When InGaO3 [Cm] is calculated with GGA-PBEsol, the unit cell volume (20 atoms) is 242.3 Å³.

We ran GGA-PBEsol on Nb1 Ni2 [Immm] and found that its volume of the unit cell is 75.82 Å³, its number of atoms in the cell is 6 and its volume per atom is 12.64 Å³.

We ran PET-OMat-S (machine-learned potential) on As3 In6 N1 P2 [P3m1] and found that its conventional cell volume is 314.3 Å³ and its number of atoms in the cell is 12.

We ran PBE0 on TlAg7Au8F32 [I422] and found that its conventional cell volume is 1558 Å³, its number of atoms in the cell is 96 and its volume per atom is 16.23 Å³.

We ran MACE-MPA-0 (machine-learned potential) on O4 Pb1 Ru1 [P$\bar{4}$2$_1$m] and found that its conventional cell volume (12 atoms) is 155.7 Å³.

We ran MACE-MPA-0 (machine-learned potential) on Co1 Hf6 Pt1 [Pm$\bar{3}$] and found that its volume of the conventional unit cell (8 atoms) is 155.9 Å³.

We ran GGA-PBE on N6 Sc5 Ti1 [P$\bar{3}$m1] and found that its unit-cell volume is 133.7 Å³ and its number of atoms in the cell is 12.

When C1 Lu3 Si1 [Cmcm] is calculated with r²SCAN, the unit cell volume (20 atoms) is 396.6 Å³ and the volume per atom is 19.83 Å³.